r²SCAN run on La2Mg3Ni2Al in Cm finished: DOS(EF) = 0.43 per eV per atom
MACE-MPA-0 (machine-learned potential) run on Ta2Nb4C3N3 in P-3m1, neutral Nb vacancy (site 1 of 2), 48-atom cell, from the pure elements finished: E_form = 2.5 eV